{"compound": "InGa3P3Sb", "space_group": "R3m, no. 160", "method": "r2SCAN+SOC", "volume of the conventional unit cell (hexagonal axes) [Å³]": 568.3, "number of formula units Z": 3, "volume per atom [Å³]": 23.68}
{"compound": "silver(I) iodate", "space_group": "Pca2_1, no. 29", "method": "DFT (PBEsol)", "volume of the conventional unit cell (40 atoms) [Å³]": 599.2}
{"compound": "Cd3Zn2S5", "space_group": "R3m, no. 160", "method": "DFT (LDA)", "volume of the conventional unit cell (hexagonal axes) [Å³]": 660.1, "number of formula units Z": 3}
{"compound": "PtAl2I8", "space_group": "C2/m, no. 12", "method": "r2SCAN+rVV10", "volume of the conventional unit cell (Z = 2) [Å³]": 871.4}
{"compound": "Sc2ZrTi3Nb2C8", "space_group": "C2/m, no. 12", "method": "DFT (PBEsol)", "volume of the conventional unit cell [Å³]": 353.0, "number of atoms in the cell": 32}
{"compound": "Ni2V4O9", "space_group": "Cc", "method": "r2SCAN+U", "volume of the conventional unit cell [Å³]": 592.2, "number of atoms in the cell": 60}
{"compound": "marcasite-type osmium diantimonide", "method": "PET-OMat-S (machine-learned potential)", "volume of the conventional unit cell (6 atoms) [Å³]": 132.7}
{"compound": "PbIF", "space_group": "P4/nmm", "method": "HSE06+D3", "volume of the conventional unit cell (Z = 2) [Å³]": 151.7, "volume per atom [Å³]": 25.28}
{"compound": "PtSeSO8", "space_group": "Cm", "method": "rVV10", "volume of the conventional unit cell [Å³]": 305.3, "number of formula units Z": 2, "volume per atom [Å³]": 13.88}
{"compound": "In3GaSbAs3", "space_group": "Amm2, no. 38", "method": "DFT (r2SCAN)", "volume of the conventional unit cell [Å³]": 457.1, "number of formula units Z": 2}
{"compound": "Hf2Ge", "space_group": "I4/mcm, no. 140", "method": "r2SCAN+rVV10", "volume of the conventional unit cell [Å³]": 228.1, "number of atoms in the cell": 12}
{"compound": "Ba2AgGa", "space_group": "R3m, no. 160", "method": "DFT (PBEsol)", "volume of the conventional unit cell (hexagonal axes, Z = 3) [Å³]": 468.3}
{"compound": "Al2Ga4SeS5", "space_group": "Cm, no. 8", "method": "HSE06+D3", "volume of the conventional unit cell (Z = 2) [Å³]": 544.4}
{"compound": "Mg6Ir4ZnCdSi4", "space_group": "Cm, no. 8", "method": "DFT (r2SCAN)", "volume of the conventional unit cell [Å³]": 524.7, "number of atoms in the cell": 32, "volume per atom [Å³]": 16.40}
{"compound": "MnBSi", "space_group": "P2_1/m, no. 11", "method": "hybrid DFT (HSE06)", "volume of the conventional unit cell [Å³]": 58.00, "number of formula units Z": 2}
{"compound": "LaMn4Al8", "space_group": "I4/mmm", "method": "DFT (r2SCAN)", "volume of the conventional unit cell (26 atoms) [Å³]": 420.9, "volume per atom [Å³]": 16.19}